MnCr4 (space group C2/m, No. 12) was studied in r²SCAN, where its formation enthalpy equals 0.05 eV per atom.
Within r²SCAN, Ga3Ni12Fe (space group P4/mmm, No. 123) is found to have a formation enthalpy of -0.24 eV per atom.